Formula	Space group	Case	Theory	Average hole effective mass (G0W0) [m_e]
ZnSiAs₂	Pna2₁	start: r²SCAN, carriers: holes	G0W0@r²SCAN, with spin-orbit coupling where it matters, averaged at 300 K, over all directions	0.41